DFT results

According to r2SCAN+rVV10, Cr₃C₂(100) [Pnma] on a CuScO₂(112̄0) [P6₃/mmc] substrate has a shortest distance across of 1.89 Å and an interface dipole of 1.58 eV.